GdScCl6 (C2, no. 5) was studied in r2SCAN+rVV10, where its layer exfoliation energy equals 10.0 meV Å⁻², its E_exf equals 48 meV/atom, its ionization potential of the 2D sheet equals 8.56 eV and its depth of the monolayer conduction band minimum below the vacuum level equals 4.24 eV.